Crystal & Space group & Functional & Result \\
\hline
CuSbSe & P2_13 & DFT-r2SCAN & unit-cell volume (12 atoms) 250.4 Å³ \\
NaInP2O7 & P2_1/c & DFT-r2SCAN & unit cell volume 560.1 Å³; number of formula units Z 4 \\